Simulation summary

- orthorhombic ZnFe<sub>2</sub>Zr<sub>2</sub> (Immm): r²SCAN field gradient Vzz (Zn) 6.20 ×10²¹ V/m², field gradient's asymmetry (Zn) 0.63, quadrupole coupling size (Zn) 18.3 MHz, highest NQR line (Zn) 5.14 MHz
- hexagonal InAg<sub>2</sub>Ca (P6<sub>3</sub>/mmc): r²SCAN field gradient Vzz (Ca) -0.53 ×10²¹ V/m², field gradient's asymmetry (Ca) 0.00, quadrupole coupling size (Ca) 0.526 MHz, highest NQR line (Ca) 0.113 MHz, field gradient Vzz (Ag) 2.54 ×10²¹ V/m², field gradient's asymmetry (Ag) 0.00
- monoclinic V<sub>2</sub>FeRaNa<sub>2</sub>O<sub>8</sub> (C2/m): r²SCAN+U field gradient Vzz (Na) -0.51 ×10²¹ V/m², field gradient's asymmetry (Na) 0.21, quadrupole coupling size (Na) 1.28 MHz, highest NQR line (Na) 0.645 MHz, field gradient Vzz (Ra) -40.5 ×10²¹ V/m², field gradient's asymmetry (Ra) 0.03
- NaAgFeCl5 (C2/c): r²SCAN+U+rVV10 field gradient Vzz (Na) -1.50 ×10²¹ V/m², field gradient's asymmetry (Na) 0.59, quadrupole coupling size (Na) 3.77 MHz, highest NQR line (Na) 1.99 MHz, field gradient Vzz (Ag) -11.7 ×10²¹ V/m², field gradient's asymmetry (Ag) 0.74